DFT results

r2SCAN+rVV10 with HSE06 band edges gives Mg_Zn in orthorhombic MgZnSe₂ (space group Pmn2₁) (defect formation energy minimized over growth conditions) an E_form at the VBM (q = 0) of 0.04 eV.
r2SCAN with HSE06 band edges gives N_S in cubic Cd₃ZnS₄ (space group P4̄3m) (defect formation energy minimized over growth conditions) an E_form at the VBM (q = +3) of 2.50 eV, an E_form at the VBM (q = +2) of 2.69 eV, an E_form at the VBM (q = 0) of 3.37 eV and an E_form at the VBM (q = -1) of 4.04 eV.
r2SCAN+rVV10 with HSE06 band edges predicts that Se_Br in orthorhombic BaThBr₆ (space group Pmma) (4i site, fractional coordinates 0.07, 0, 0.86, growth regime where this defect forms most readily) has an E_form at the VBM (q = +3) of -0.94 eV, an E_form at the VBM (q = +2) of -0.43 eV, an E_form at the VBM (q = +1) of -0.25 eV, an E_form at the VBM (q = 0) of 0.99 eV and an E_form at the VBM (q = -1) of 2.65 eV.
r2SCAN with HSE06 band edges predicts that Mn on Sb's site in Sr3Al3Ge2SbO14 (space group P321) (in the growth that favours it most) (remark: further charges may be stable) has an E_form at the VBM (q = -1) of 3.35 eV and an E_form at the VBM (q = -2) of 7.95 eV.
r2SCAN with HSE06 band edges gives V_Sb in wurtzite-derived Mg₂SbN₃ (in equilibrium with the host's decomposition products) an E_form at the VBM (q = +3) of 0.47 eV, an E_form at the VBM (q = +2) of 0.83 eV, an E_form at the VBM (q = +1) of 1.66 eV, an E_form at the VBM (q = 0) of 4.17 eV and an E_form at the VBM (q = -1) of 6.17 eV.
r2SCAN+rVV10 with HSE06 band edges gives O_As in tetragonal In₂AlAs₃ (space group I4̄m2) (Wyckoff position 4f (0, 0.5, 0.57), growth conditions most favorable for the defect) an E_form at the VBM (q = +1) of 2.36 eV, an E_form at the VBM (q = 0) of 3.19 eV, an E_form at the VBM (q = -1) of 3.64 eV and an E_form at the VBM (q = -2) of 5.46 eV.
r2SCAN with HSE06 band edges predicts that interstitial N in orthorhombic MgGeN2 (space group Pna21) (in the growth that favours it most) has an E_form at the VBM (q = +3) of 2.55 eV, an E_form at the VBM (q = +2) of 2.59 eV, an E_form at the VBM (q = +1) of 3.54 eV, an E_form at the VBM (q = 0) of 5.07 eV and an E_form at the VBM (q = -1) of 7.88 eV.
r2SCAN with HSE06 band edges gives Sm_La in tetragonal LaAgOTe (space group P4/nmm) (defect formation energy minimized over growth conditions) (remark: further charges may be stable) an E_form at the VBM (q = 0) of 0.15 eV.
r2SCAN with HSE06 band edges gives Sm on Sc's site in Sc3GaO6 (space group R-3) (in the growth that favours it most) an E_form at the VBM (q = 0) of 1.20 eV.
r2SCAN+rVV10 with HSE06 band edges gives Se vacancy in Zr2SeS3 (space group C2/m) (in the growth that favours it most) (remark: further charges may be stable) an E_form at the VBM (q = +2) of -0.55 eV, an E_form at the VBM (q = +1) of 0.74 eV and an E_form at the VBM (q = 0) of 2.06 eV.
r2SCAN+rVV10 with HSE06 band edges predicts that Sn_Ga in monoclinic In₂GaF₅ (space group C2/c) (defect formation energy minimized over growth conditions) has an E_form at the VBM (q = +1) of -0.24 eV, an E_form at the VBM (q = 0) of 1.04 eV and an E_form at the VBM (q = -1) of 2.37 eV.
r2SCAN with HSE06 band edges gives N_Al in monoclinic Ga₃AlN₄ (space group Pm) (defect formation energy minimized over growth conditions) an E_form at the VBM (q = +2) of 6.44 eV, an E_form at the VBM (q = +1) of 7.07 eV, an E_form at the VBM (q = 0) of 9.06 eV, an E_form at the VBM (q = -1) of 11.21 eV and an E_form at the VBM (q = -2) of 14.70 eV.
r2SCAN+rVV10 with HSE06 band edges predicts that V_Ba in monoclinic Ba₃Sb₂S₇ (space group C2/c) (Wyckoff site 8f, x = 0.13, y = 0.26, z = 0.44, optimal growth conditions for forming this defect) (remark: further charges may be stable) has an E_form at the VBM (q = +3) of 0.47 eV, an E_form at the VBM (q = 0) of 1.92 eV, an E_form at the VBM (q = -1) of 3.18 eV and an E_form at the VBM (q = -2) of 4.26 eV.
r2SCAN+rVV10 with HSE06 band edges gives V_Cl in orthorhombic LiNb₆Cl₁₉ (space group Pmma) (Wyckoff position 2f (0.25, 0.5, 0.58), growth conditions most favorable for the defect) (remark: further charges may be stable) an E_form at the VBM (q = +1) of 1.12 eV and an E_form at the VBM (q = 0) of 2.07 eV.
r2SCAN with HSE06 band edges predicts that Ni_Zn in tetragonal AgZn₂GaO₄ (space group I4̄2m) (in equilibrium with the host's decomposition products) (remark: further charges may be stable) has an E_form at the VBM (q = +1) of 0.03 eV and an E_form at the VBM (q = 0) of 0.89 eV.
r2SCAN with HSE06 band edges predicts that S_Se in orthorhombic Cu₂SiSeS₂ (space group Imm2) (defect formation energy minimized over growth conditions) has an E_form at the VBM (q = 0) of 0.15 eV, an E_form at the VBM (q = -1) of 1.88 eV and an E_form at the VBM (q = -2) of 3.49 eV.
r2SCAN with HSE06 band edges predicts that Cl_O in KTP-type KSnO(PO₄) (Wyckoff 4a (0.24, 0.54, 0.68), at the chemical potential limit that most favors the defect) has an E_form at the VBM (q = +1) of -1.73 eV and an E_form at the VBM (q = -1) of 6.48 eV.
r2SCAN with HSE06 band edges predicts that P_Si in orthorhombic MgSi₂B₁₂ (space group Pnma) (Wyckoff 4c, x = 0.42, y = 0.25, z = 0.1, in the chemical potential limit that most favors the defect) has an E_form at the VBM (q = +1) of -0.60 eV, an E_form at the VBM (q = 0) of 1.95 eV and an E_form at the VBM (q = -1) of 5.24 eV.
r2SCAN with HSE06 band edges predicts that Cu vacancy in Cu2HgGeSeS3 (space group Cm) (in the growth that favours it most) has an E_form at the VBM (q = 0) of 0.75 eV and an E_form at the VBM (q = -1) of 0.79 eV.
r2SCAN+rVV10 with HSE06 band edges gives Dy_Rb in rhombohedral RbDyS₂ (space group R3̄m) (defect formation energy minimized over growth conditions) (remark: further charges may be stable) an E_form at the VBM (q = +2) of -3.41 eV and an E_form at the VBM (q = +1) of -0.72 eV.
r2SCAN with HSE06 band edges predicts that Oᵢ in orthorhombic Y₂Mo₃O₁₂ (space group Pba2) (defect formation energy minimized over growth conditions) has an E_form at the VBM (q = +2) of 0.43 eV, an E_form at the VBM (q = +1) of 0.95 eV, an E_form at the VBM (q = 0) of 2.48 eV, an E_form at the VBM (q = -1) of 5.60 eV and an E_form at the VBM (q = -2) of 8.45 eV.
r2SCAN with HSE06 band edges gives Cl_O in orthorhombic PrBO₃ (Wyckoff 4c, x = 0.1, y = 0.25, z = 0.57, in the chemical potential limit that most favors the defect) an E_form at the VBM (q = +1) of -1.39 eV, an E_form at the VBM (q = 0) of 3.43 eV and an E_form at the VBM (q = -1) of 7.40 eV.
r2SCAN with HSE06 band edges predicts that Si_Al in sillimanite (Al₂SiO₅) (Wyckoff 4c, x = 0.15, y = 0.25, z = 0.36, in the chemical potential limit that most favors the defect) has an E_form at the VBM (q = +1) of -3.54 eV and an E_form at the VBM (q = -1) of 9.17 eV.
r2SCAN with HSE06 band edges gives interstitial H in rock-salt YN (space group Fm-3m) (in the growth that favours it most) an E_form at the VBM (q = +1) of 0.03 eV and an E_form at the VBM (q = 0) of 1.12 eV.
r2SCAN with HSE06 band edges gives F_O in CaGeO₃ perovskite (space group Pnma) (Wyckoff 4c, x = 0.49, y = 0.25, z = 0.57, in the chemical potential limit that most favors the defect) an E_form at the VBM (q = +1) of -2.11 eV and an E_form at the VBM (q = 0) of 1.75 eV.
r2SCAN with HSE06 band edges gives Nᵢ in monoclinic YWN₃ (space group P2₁/m) (in equilibrium with the host's decomposition products) (remark: further charges may be stable) an E_form at the VBM (q = +3) of 0.47 eV, an E_form at the VBM (q = +2) of 1.52 eV, an E_form at the VBM (q = +1) of 2.31 eV, an E_form at the VBM (q = 0) of 3.55 eV, an E_form at the VBM (q = -1) of 4.87 eV and an E_form at the VBM (q = -2) of 7.52 eV.
r2SCAN with HSE06 band edges predicts that V_Al in C54 RuAl₂ (defect formation energy minimized over growth conditions) has an E_form at the VBM (q = 0) of 1.94 eV, an E_form at the VBM (q = -1) of 1.94 eV, an E_form at the VBM (q = -2) of 1.94 eV and an E_form at the VBM (q = -3) of 1.96 eV.
r2SCAN with HSE06 band edges predicts that Nd_Na in monoclinic Na₃Cd₂AsO₆ (space group C2/m) (at (0, 0.34, 0), Wyckoff 4g, synthesis conditions most conducive to this defect) has an E_form at the VBM (q = +2) of -3.26 eV and an E_form at the VBM (q = 0) of 1.82 eV.
r2SCAN+rVV10 with HSE06 band edges gives Al_Mg in tetragonal Mg₂HgCdSe₄ (space group I4̄2m) (defect formation energy minimized over growth conditions) an E_form at the VBM (q = +1) of -1.20 eV and an E_form at the VBM (q = 0) of 0.76 eV.
r2SCAN+rVV10 with HSE06 band edges predicts that Te on Zn's site in CdZnTe2 (space group Cm) (site 2a at 0.49 0 0.49, in the growth that favours it most) has an E_form at the VBM (q = +2) of 0.78 eV, an E_form at the VBM (q = +1) of 0.89 eV, an E_form at the VBM (q = 0) of 1.31 eV, an E_form at the VBM (q = -1) of 2.45 eV and an E_form at the VBM (q = -2) of 3.89 eV.
r2SCAN with HSE06 band edges gives interstitial Mg in corundum-type Mg4Ta2O9 (space group P-3c1) (in the growth that favours it most) (remark: further charges may be stable) an E_form at the VBM (q = +2) of -6.61 eV, an E_form at the VBM (q = +1) of -1.61 eV and an E_form at the VBM (q = 0) of 3.62 eV.
r2SCAN with HSE06 band edges gives Moᵢ in triclinic Pr₂MoB₂O₉ (space group P1̄) (defect formation energy minimized over growth conditions) (remark: further charges may be stable) an E_form at the VBM (q = +6) of -8.09 eV, an E_form at the VBM (q = +5) of -7.27 eV, an E_form at the VBM (q = +3) of -3.87 eV, an E_form at the VBM (q = +2) of -1.69 eV and an E_form at the VBM (q = +1) of 0.99 eV.